Ba3SrO8 (Imm2) by r²SCAN (remark: doubtful: the cell and its end members may not have kept one structure) -> E_mix (ref. SrO2 and BaO2, both Cmcm) 14.38 meV atom⁻¹